DFT results

orthorhombic AuRbS in Cmcm, #63 by PBEsol+D3(BJ) => unit cell volume 320.6 Å³, number of formula units Z 4
orthorhombic IrGeP in Pmn2₁, #31 by r2SCAN => unit cell volume 95.46 Å³, number of atoms in the cell 6
triclinic Hg₃Cd₃Sn₂Se₂Te₆ in P1, #1 by r2SCAN => conventional cell volume 529.9 Å³, number of atoms in the cell 16
cubic SnPdLa in F-43m, #216 by r2SCAN => unit cell volume 323.2 Å³, number of atoms in the cell 12
Ti2TaVGe2 in P-4m2 by r2SCAN => unit cell volume 95.73 Å³, number of formula units Z 1, volume per atom 15.95 Å³
monoclinic MoWTa₃ in C2/m, #12 by r2SCAN => volume of the conventional unit cell 340.0 Å³, number of formula units Z 4
orthorhombic CaNaRbCl₄ in Imma, #74 by r²SCAN+rVV10 => unit cell volume (28 atoms) 865.8 Å³
c-boron monophosphide by PET-MAD-S 1.6 (machine-learned potential) => conventional cell volume (8 atoms) 93.58 Å³
rhombohedral Cd₅O₈H₆ in R-3m, #166 by r²SCAN+rVV10 => cell volume V (hexagonal axes) 653.2 Å³, number of atoms in the cell 57
orthorhombic Sc₄YN₅ in Immm, #71 by PBE => conventional cell volume (20 atoms) 244.0 Å³
tetragonal Ti₂YN₃ in I4/mmm, #139 by PET-OMat-S (machine-learned potential) => cell volume V (Z = 2) 136.5 Å³
monoclinic AlInYN₃ in C2/m, #12 by PBEsol => conventional cell volume 280.6 Å³, number of formula units Z 4